DFT results

PET-OMat-S (machine-learned potential) predicts that tetragonal GdNiP2 [P4/nmm, tetragonal] has a V/N of 17 Å^3/atom.